Computed values

According to r2SCAN+rVV10 shifted to the HSE06 gap, Tl$_2$Cr$_2$TeSe$_6$ in C2/m has a long-wavelength index of refraction of 3.89, a high-frequency dielectric constant of 15.1, a n(589 nm) of 4.33, a Δn(λ → ∞) of 0.376, an optical birefringence at 589 nm of 0.942 and an energy at which direct absorption first reaches 1 per micrometre of 0.93 eV.
At the r²SCAN level, PtAu$_3$Ga$_8$ in Pm-3m shows a net spin moment of 0.00 μB per atom.